Calculated properties

DFT-PBEsol gives HfSiC2 (P3m1) a lowest optical phonon frequency at Γ (imaginary shown as negative) of 160.9 cm⁻¹, an average high-frequency dielectric constant of 11.98, a lattice thermal conductivity (κ<sub>xx</sub> + κ<sub>yy</sub> + κ<sub>zz</sub>)/3 at 300 K of 41.64 W m⁻¹ K⁻¹, a lattice thermal conductivity perpendicular to the c axis at 300 K of 48.98 W m⁻¹ K⁻¹, a κ<sub>L</sub>,c(300 K) of 26.95 W m⁻¹ K⁻¹ and an average lattice thermal conductivity of the isotopically pure crystal at 300 K of 42.73 W m⁻¹ K⁻¹.
SevenNet-l3i5 (machine-learned potential) gives C1 Ge1 Mo2 (P-6m2) a lowest optical phonon frequency at Γ (imaginary shown as negative) of 112.4 cm⁻¹.